| compound | symmetry | theory | unit cell volume [Å³] | number of atoms in the cell |
|---|---|---|---|---|
| kotulskite (PdTe) | P63/mmc | rev-vdW-DF2 | 89.75 | 4 |